* LiNO3 (lithium nitrate) (No. 167), (0001) plane strained biaxially by +1.6%: HSE06@PBE calculated bandgap 5.3 eV
* YHO (Pnma): r2SCAN+D4 calculated bandgap 3.3 eV [observed: YHO (fcc): optical gap 3.6 eV (film, direct allowed transitions, approximate value)]